First-principles data

Ca4Mg3Al [P4/mmm] by DFT (r2SCAN) => G 18.4 GPa, elastic modulus 45.6 GPa, Poisson's ratio (μ) 0.24, density 1.82 g cm⁻³, incompressibility K 29.3 GPa, universal anisotropy 3.0
Y-Pt-Zn compound YPt6Zn [P4/mmm, no. 123] by DFT (r2SCAN) (remark: metallic, and in good metals electrons carry most of the heat) => ratio of bulk to shear moduli (K/G) 2.89, speed of sound (longitudinal) 4.19 km s⁻¹, transverse elastic wave velocity vt 2.04 km s⁻¹, mean sound speed 2.29 km s⁻¹, ΘD 271 K, κ_min 0.72 W/mK
BN [F-43m], Be on B's site next to Si on B's site by hybrid DFT (HSE06) => association energy (Fermi level at the valence band maximum, isolated defects minus complex) 0.87 eV, association energy (Fermi level in the middle of the gap, isolated defects minus complex) 0.87 eV, association energy (Fermi level at the conduction band minimum, isolated defects minus complex) 0.74 eV, association energy (neutral pair from neutral constituents, isolated defects minus complex) 6.63 eV
C6H8FeN8O2S2 [C2/c] by r2SCAN+rVV10 => B0 23 GPa
CKO3Rb [C2/c, no. 15] by DFT (r2SCAN) => mean Bader charge on rubidium atoms 0.87 e, mean Bader charge on potassium atoms 0.87 e, mean Bader charge on carbon atoms 2.31 e, mean Bader charge on oxygen atoms -1.35 e
MgBeZn2Te4 [R3m], -0.8% biaxial strain in the (10-10) plane by hybrid DFT (HSE06) => theoretical bandgap energy 2.61 eV
spinel MgSe4Tm2 by r2SCAN+rVV10 => electron occupation of the 5d subshell per thulium atom 1.8, electron occupation of the 4p subshell per selenium atom 4.9, selenium 4p band centre (filled states only, valence band top at zero) -1.85 eV
Ca2GaTcO6 (calcium gallium technetium oxide) [P21/c, no. 14] by DFT (r2SCAN) => net magnetic moment μ 0.20 μ_B/atom